ordered AgSn0.5Ge0.5S2 in Pmn21, electrons by r2SCAN + spin-orbit coupling => max. power factor/τ (T = 300 K) 27 ×10¹⁰ W/(m K² s), max. power factor/τ (T = 600 K) 58 ×10¹⁰ W/(m K² s), max. power factor/τ (T = 900 K) 72 ×10¹⁰ W/(m K² s)
LaBiOSe2 in P4/nmm, electrons by r2SCAN + spin-orbit coupling (remark: The undoped crystal's own electrons and holes change the coefficient by 10 μV/K or more up to 10¹⁹ per cm³ at 600 K and up to 10¹⁹ at 900 K, and the second set's often at heavier doping and lower temperature too. Those values hang on the gap, and on giving electrons and holes the same relaxation time. r2SCAN usually makes a gap too narrow. HSE06 gives these bands a gap of 0.44 eV) => max. power factor/τ (T = 300 K) 13 ×10¹⁰ W/(m K² s), max. power factor/τ (T = 600 K) 25 ×10¹⁰ W/(m K² s), max. power factor/τ (T = 900 K) 38 ×10¹⁰ W/(m K² s)
Ag2MgGeS4 in Pmn21, electrons by HSE06 + spin-orbit coupling => max. power factor/τ (T = 300 K) 2.0 ×10¹⁰ W/(m K² s), max. power factor/τ (T = 600 K) 5.3 ×10¹⁰ W/(m K² s), max. power factor/τ (T = 900 K) 11 ×10¹⁰ W/(m K² s)
ordered Mg0.5Hg0.5Se0.5S0.5 in R3m, holes by HSE06 + spin-orbit coupling => (PF/τ)_max (600 K, abs(S) ≥ 100 μV/K) 15 ×10¹⁰ W/(m K² s)
chalcopyrite GaAs0.5P0.5, electrons by r2SCAN + spin-orbit coupling => max. power factor/τ (T = 300 K) 28 ×10¹⁰ W/(m K² s), max. power factor/τ (T = 600 K) 80 ×10¹⁰ W/(m K² s), max. power factor/τ (T = 900 K) 140 ×10¹⁰ W/(m K² s)
alpha-HgS, electrons by HSE06 + spin-orbit coupling => max. power factor/τ (T = 300 K) 6.3 ×10¹⁰ W/(m K² s), max. power factor/τ (T = 600 K) 21 ×10¹⁰ W/(m K² s), max. power factor/τ (T = 900 K) 41 ×10¹⁰ W/(m K² s)
Rb6Si2O7 in P21/c, holes by r2SCAN + spin-orbit coupling (remark: The holes are so heavy that they may hop rather than move in bands, which the calculation assumes) => max. power factor/τ (T = 300 K) 5.4 ×10¹⁰ W/(m K² s)
TbTaO4 in P2/c, holes by HSE06 => max. power factor/τ (T = 300 K) 7.0 ×10¹⁰ W/(m K² s), max. power factor/τ (T = 600 K) 22 ×10¹⁰ W/(m K² s), max. power factor/τ (T = 900 K) 36 ×10¹⁰ W/(m K² s)
LaLuO3 in R-3, electrons by r2SCAN + spin-orbit coupling => max. power factor/τ (T = 300 K) 7.2 ×10¹⁰ W/(m K² s), max. power factor/τ (T = 600 K) 14 ×10¹⁰ W/(m K² s), max. power factor/τ (T = 900 K) 19 ×10¹⁰ W/(m K² s)
Ca4PNSe in Cmcm, holes by HSE06 + spin-orbit coupling => (PF/τ)_max (600 K, abs(S) ≥ 100 μV/K) 20 ×10¹⁰ W/(m K² s)
rocksalt RbCl in Fm-3m, holes by r2SCAN + spin-orbit coupling => max. power factor/τ (T = 300 K) 23 ×10¹⁰ W/(m K² s), max. power factor/τ (T = 600 K) 39 ×10¹⁰ W/(m K² s), max. power factor/τ (T = 900 K) 39 ×10¹⁰ W/(m K² s)
dolomite (CaMg(CO3)2), holes by HSE06 + spin-orbit coupling (remark: The holes are so heavy that they may hop rather than move in bands, which the calculation assumes) => max. power factor/τ (T = 300 K) 32 ×10¹⁰ W/(m K² s), max. power factor/τ (T = 600 K) 37 ×10¹⁰ W/(m K² s), max. power factor/τ (T = 900 K) 37 ×10¹⁰ W/(m K² s)
AgRhGeS4 in Imma, electrons by r2SCAN + spin-orbit coupling (remark: The undoped crystal's own electrons and holes change the coefficient by 10 μV/K or more up to 10¹⁸ per cm³ at 900 K, and the second set's often at heavier doping and lower temperature too. Those values hang on the gap, and on giving electrons and holes the same relaxation time. r2SCAN usually makes a gap too narrow. HSE06 gives these bands a gap of 1.52 eV) => max. power factor/τ (T = 300 K) 15 ×10¹⁰ W/(m K² s), max. power factor/τ (T = 600 K) 48 ×10¹⁰ W/(m K² s), max. power factor/τ (T = 900 K) 73 ×10¹⁰ W/(m K² s)
BiScO4 in Cmmm, electrons by HSE06 + spin-orbit coupling => max. power factor/τ (T = 300 K) 2.2 ×10¹⁰ W/(m K² s), max. power factor/τ (T = 600 K) 6.3 ×10¹⁰ W/(m K² s), max. power factor/τ (T = 900 K) 15 ×10¹⁰ W/(m K² s)
ordered BaAgSb0.5P0.5 in P-6m2, electrons by r2SCAN + spin-orbit coupling (remark: The undoped crystal's own electrons and holes change the coefficient by 10 μV/K or more up to 10¹⁸ per cm³ at 300 K, up to 10²⁰ at 600 K and up to 10²⁰ at 900 K, and the second set's often at heavier doping and lower temperature too. Those values, of which some even have their sign reversed, hang on the gap, and on giving electrons and holes the same relaxation time. r2SCAN usually makes a gap too narrow. HSE06 gives these bands a gap of 0.38 eV) => (PF/τ)_max (300 K, abs(S) ≥ 100 μV/K) 16 ×10¹⁰ W/(m K² s)
Mg6Bi2PN in Fm-3m, electrons by HSE06 + spin-orbit coupling => max. power factor/τ (T = 300 K) 7.7 ×10¹⁰ W/(m K² s), max. power factor/τ (T = 600 K) 27 ×10¹⁰ W/(m K² s), max. power factor/τ (T = 900 K) 54 ×10¹⁰ W/(m K² s)
MgInAlF6 in P312, holes by r2SCAN + spin-orbit coupling => max. power factor/τ (T = 300 K) 10 ×10¹⁰ W/(m K² s), max. power factor/τ (T = 600 K) 24 ×10¹⁰ W/(m K² s), max. power factor/τ (T = 900 K) 29 ×10¹⁰ W/(m K² s)
Bi3InTa4O16 in P1, electrons by HSE06 + spin-orbit coupling => max. power factor/τ (T = 300 K) 7.2 ×10¹⁰ W/(m K² s), max. power factor/τ (T = 600 K) 10 ×10¹⁰ W/(m K² s), max. power factor/τ (T = 900 K) 11 ×10¹⁰ W/(m K² s)
Mg4P6N12Te in I-43m, electrons by r2SCAN + spin-orbit coupling => (PF/τ)_max (300 K, abs(S) ≥ 100 μV/K) 7.3 ×10¹⁰ W/(m K² s), (PF/τ)_max (600 K, abs(S) ≥ 100 μV/K) 25 ×10¹⁰ W/(m K² s)
Ba2Hf3O8 in C2/m, holes by HSE06 + spin-orbit coupling => max. power factor/τ (T = 300 K) 23 ×10¹⁰ W/(m K² s), max. power factor/τ (T = 600 K) 31 ×10¹⁰ W/(m K² s), max. power factor/τ (T = 900 K) 31 ×10¹⁰ W/(m K² s)
Bi2SnSe4 in R-3m, holes by r2SCAN + spin-orbit coupling (remark: The undoped crystal's own electrons and holes change the coefficient by 10 μV/K or more up to 10¹⁹ per cm³ at 300 K, up to 10²⁰ at 600 K and up to 10²⁰ at 900 K, and the second set's often at heavier doping and lower temperature too. Those values hang on the gap, and on giving electrons and holes the same relaxation time. r2SCAN usually makes a gap too narrow. HSE06 gives these bands a gap of 0.20 eV) => max. power factor/τ (T = 300 K) 41 ×10¹⁰ W/(m K² s), max. power factor/τ (T = 600 K) 80 ×10¹⁰ W/(m K² s), max. power factor/τ (T = 900 K) 88 ×10¹⁰ W/(m K² s)
YCuSnS3 in P21/m, electrons by HSE06 + spin-orbit coupling => (PF/τ)_max (300 K, abs(S) ≥ 100 μV/K) 10 ×10¹⁰ W/(m K² s)
orthorhombic Bi2Se3 in Pnma, electrons by HSE06 + spin-orbit coupling => max. power factor/τ (T = 300 K) 6.9 ×10¹⁰ W/(m K² s), max. power factor/τ (T = 600 K) 13 ×10¹⁰ W/(m K² s), max. power factor/τ (T = 900 K) 19 ×10¹⁰ W/(m K² s)
Ag2BeSnSe4 in I-4, electrons by r2SCAN + spin-orbit coupling (remark: The undoped crystal's own electrons and holes change the coefficient by 10 μV/K or more up to 10¹⁸ per cm³ at 900 K, and the second set's often at heavier doping and lower temperature too. Those values hang on the gap, and on giving electrons and holes the same relaxation time. r2SCAN usually makes a gap too narrow. HSE06 gives these bands a gap of 1.39 eV) => max. power factor/τ (T = 300 K) 3.4 ×10¹⁰ W/(m K² s), max. power factor/τ (T = 600 K) 10 ×10¹⁰ W/(m K² s), max. power factor/τ (T = 900 K) 18 ×10¹⁰ W/(m K² s)
BaYAgTeSe2 in Cmcm, holes by r2SCAN + spin-orbit coupling => max. power factor/τ (T = 300 K) 4.5 ×10¹⁰ W/(m K² s), max. power factor/τ (T = 600 K) 12 ×10¹⁰ W/(m K² s), max. power factor/τ (T = 900 K) 19 ×10¹⁰ W/(m K² s)
VN in I41md, electrons by HSE06 + spin-orbit coupling => (PF/τ)_max (300 K, abs(S) ≥ 100 μV/K) 20 ×10¹⁰ W/(m K² s)
Ag2SiTe3 in Cc, electrons by r2SCAN + spin-orbit coupling (remark: The undoped crystal's own electrons and holes change the coefficient by 10 μV/K or more up to 10¹⁹ per cm³ at 900 K, and the second set's often at heavier doping and lower temperature too. Those values hang on the gap, and on giving electrons and holes the same relaxation time. r2SCAN usually makes a gap too narrow. HSE06 gives these bands a gap of 0.94 eV) => max. power factor/τ (T = 300 K) 9.2 ×10¹⁰ W/(m K² s), max. power factor/τ (T = 600 K) 20 ×10¹⁰ W/(m K² s), max. power factor/τ (T = 900 K) 26 ×10¹⁰ W/(m K² s)
BiGaCl4 in C2/c, holes by HSE06 + spin-orbit coupling => max. power factor/τ (T = 300 K) 6.8 ×10¹⁰ W/(m K² s), max. power factor/τ (T = 600 K) 8.0 ×10¹⁰ W/(m K² s), max. power factor/τ (T = 900 K) 6.6 ×10¹⁰ W/(m K² s)
Ag3PO4 in C2/c, electrons by r2SCAN + spin-orbit coupling (remark: The undoped crystal's own electrons and holes change the coefficient by 10 μV/K or more up to 10¹⁸ per cm³ at 900 K, and the second set's often at heavier doping and lower temperature too. Those values hang on the gap, and on giving electrons and holes the same relaxation time. r2SCAN usually makes a gap too narrow. HSE06 gives these bands a gap of 1.76 eV) => max. power factor/τ (T = 300 K) 3.5 ×10¹⁰ W/(m K² s), max. power factor/τ (T = 600 K) 9.5 ×10¹⁰ W/(m K² s), max. power factor/τ (T = 900 K) 17 ×10¹⁰ W/(m K² s)
Sr2WO5 in Pnma, holes by HSE06 + spin-orbit coupling => max. power factor/τ (T = 300 K) 11 ×10¹⁰ W/(m K² s), max. power factor/τ (T = 600 K) 14 ×10¹⁰ W/(m K² s), max. power factor/τ (T = 900 K) 14 ×10¹⁰ W/(m K² s)
In2GeS4 in Pnma, electrons by HSE06 + spin-orbit coupling => (PF/τ)_max (600 K, abs(S) ≥ 100 μV/K) 6.1 ×10¹⁰ W/(m K² s), (PF/τ)_max (900 K, abs(S) ≥ 100 μV/K) 12 ×10¹⁰ W/(m K² s)
CdSnF6 in R-3, electrons by HSE06 + spin-orbit coupling => max. power factor/τ (T = 300 K) 3.0 ×10¹⁰ W/(m K² s), max. power factor/τ (T = 600 K) 8.5 ×10¹⁰ W/(m K² s), max. power factor/τ (T = 900 K) 15 ×10¹⁰ W/(m K² s)